Calculations on the (10-11) surface of MnNi4Ga3 (R-3m) (ending in Mn over Ni and, on the other side, ending in Ni over Ga, Ni, Ga, Ni and Ga) with r²SCAN yield a mean surface energy of 1.88 J/m² and a mean tensile surface stress averaged over directions of 2.2 N/m.